Calculated properties

We ran r2SCAN+rVV10 on AlNb4Te4Se4 in F-43m, #216 and found that its Bader volume averaged over Al sites is 8.0 Å3, its Bader volume averaged over Nb sites is 15.0 Å3, its Bader volume averaged over Te sites is 36.1 Å3 and its Bader volume averaged over Se sites is 29.6 Å3.

We ran HSE06 on La4Y3AlO12 in P-1, #2 and found that its calculated direct band gap is 6.027 eV.

When Au3Sn4As in Cmmm, #65 is calculated with r²SCAN, the occupation n_4s per As atom is 1.7, the normalized first moment of the occupied As 4s projected density of states about E_F is -10.84 eV, the occupation n_4p per As atom is 3.5 and the normalized first moment of the occupied As 4p projected density of states about E_F is -3.37 eV.

We ran r²SCAN on NiPt4Au in P4/mmm and found that its real part ε_1 of the complex permittivity for 633 nm light is -17 and its absorptive part ε_2 of the complex permittivity for 633 nm light is 20.

When the B_N defect in w-boron nitride in P6_3mc, #186 is calculated with r2SCAN with HSE06 band edges, the double donor level (2+/1+) above E_v is 0.37 eV, the double donor level (2+/1+) below E_c is 6.17 eV, the donor level (1+/0) above E_v is 1.45 eV, the donor level (1+/0) below E_c is 5.08 eV, the double acceptor level (1-/2-) above E_v is 3.93 eV and the double acceptor level (1-/2-) below E_c is 2.60 eV.

We ran r2SCAN+rVV10 on FrAlS2 in C2/c, #15 and found that its VB1–VB2 splitting is 0.47 eV.

We ran GW (G0W0@r2SCAN) on pyrite-type GeN2 and found that its calculated bandgap energy is 3.97 eV.

When Y3RuO7 in C222_1, #20 is calculated with r²SCAN, the rms vibrational amplitude of Y in the a direction at 298 K is 0.084 Å, the rms displacement u_rms of Y along [010] at T = 298 K is 0.070 Å, the u_rms of Y along c at 298 K is 0.064 Å, the rms vibrational amplitude of Ru in the a direction at 298 K is 0.060 Å, the rms displacement u_rms of Ru along [010] at T = 298 K is 0.053 Å and the u_rms of Ru along c at 298 K is 0.051 Å.

We ran r2SCAN+U on AgCr3O8 in C2/m and found that its magnetic moment per atom is 0.00 Bohr magnetons per atom.

We ran r²SCAN on V3SeCl7 in P3m1, #156 and found that its maximum on-site magnetic moment is 1.75 μB, its saturation magnetization is 0.00 T and its lowest energy among non-FM spin configurations, referenced to FM is -3 meV per magnetic atom.

We ran HSE06 on the neutral Ta_Ir defect (next to 10 Ir and 2 Ta) in TaIr7 in Fm-3m, #225 (32-atom cell, Ir-rich) (remark: doubtful: it includes the strain energy of another functional's geometry) and found that its defect formation enthalpy ΔH_f is 1.98 eV.

When V4WCr5 in P4/mmm is calculated with r²SCAN, the calculated bandgap energy is 0.00 eV.

When AgPSe in Pnma, #62 is calculated with r²SCAN, the shear elastic modulus is 13.4 GPa, the elastic modulus is 37.0 GPa, the Poisson coefficient is 0.38, the mass density is 5.29 g/cc, the incompressibility K is 51.6 GPa and the universal anisotropy is 3.7.

We ran r2SCAN+rVV10 on As2Te3O11 in P-1, #2 (at 300 K) and found that its cubic force at classical thermal amplitudes (% of harmonic) is 14, its percentage contribution of four-phonon processes to the scattering of heat-carrying phonons is 9 and its percentage contribution of tunneling to thermal conductivity is 12.

We ran HSE06 on Cl interstitial migration in diamond-cubic silicon (q = +1) (remark: The program warned of excitonic_instability at the lowest form or on the highest hop, so an electronic state may not be the lowest; At the highest saddle the closed shell isn't the lowest electronic state; not checked against measurements) and found that its ΔE_m for three-dimensional migration is 2.34 eV.

We ran r²SCAN on Fe14ZnSi in P4/mmm, #123 and found that its mass density is 7.76 g/cc.